Q: What does PET-OMAD-S (machine-learned potential) give for tetragonal Zr8HfTiGa2 intermetallic (I4/mmm)?
A: The cell volume V is 491.2 Å³ and the number of formula units Z is 2.

Q: What does r2SCAN+D4 give for monoclinic ZrI2Br (C2/m)?
A: The cell volume V (Z = 4) is 578.1 Å³ and the volume per atom is 36.13 Å³.

Q: What does rigid-ion Morse (force field) give for Sr3ZrSn2O9 (P-3m1)?
A: The cell volume V (Z = 1) is 206.5 Å³.

Task: estimate the r2SCAN result for hexagonal molybdenum technetium silicide Mo3Tc2Si3 (P63/mcm).
Answer: cell volume V 223.2 Å³, number of atoms in the cell 16 and volume per atom 13.95 Å³

Task: estimate the PET-MAD-S 1.6 (machine-learned potential) result for cubic calcium boride CaB6 (Pm-3m).
Answer: cell volume V 70.36 Å³ and number of atoms in the cell 7

Q: What does r2SCAN give for Ba2CuAg (R3m)?
A: The cell volume V (hexagonal axes) is 467.9 Å³, the number of formula units Z is 3 and the volume per atom is 38.99 Å³.

Q: What does r2SCAN+rVV10 give for Cs2WI6 (I4/mmm)?
A: The cell volume V (18 atoms) is 745.9 Å³.

Task: estimate the MS-B86bl result for cubic RhSn2 intermetallic (Fm-3m).
Answer: cell volume V 254.9 Å³ and number of formula units Z 4